DFT results

Formula & Symmetry & Method & Result \\
\hline
MnO$_{6}$SnZn$_{2}$ & R3, rhombohedral & r2SCAN+U+rVV10 & cell volume (hexagonal axes) 308.4 Å³; number of atoms in the cell 30 \\
Li$_{3}$O$_{5}$Sc$_{4}$ & P-3m1, trigonal & r2SCAN+rVV10 & cell volume 150.0 Å³; number of atoms in the cell 12; volume per atom 12.50 Å³ \\
NbO$_{4}$Zr & I-4m2, tetragonal & SevenNet-l3i5 (machine-learned potential) & cell volume (12 atoms) 171.5 Å³ \\
Al4GeSnO10 & Amm2 & rigid-ion Morse (force field) & cell volume 328.7 Å³; number of formula units Z 2 \\
PtSe$_{4}$Y$_{2}$ & P2$_{1}$/c, monoclinic & r2SCAN+rVV10 & cell volume (14 atoms) 344.4 Å³ \\
SbTeAt & C2/m & r2SCAN+rVV10 & cell volume 442.6 Å³; number of atoms in the cell 12; volume per atom 36.88 Å³ \\
Cd4PTe2Br & Pmm2 & PBE & cell volume (Z = 1) 272.3 Å³ \\
Ag$_{4}$SSe$_{3}$Te$_{4}$Y$_{4}$ & Cm, monoclinic & MACE-MPA-0 (machine-learned potential) & cell volume 876.3 Å³; number of atoms in the cell 32 \\